formula, system, theory, "lowest energy found relative to the nearest pair (charge +2, 3.85 Å apart) [eV]"
α-Al2O3, pair made of Ge incorporated on the Al sublattice and Hf incorporated on the Al sublattice, r2SCAN meta-GGA, 0.00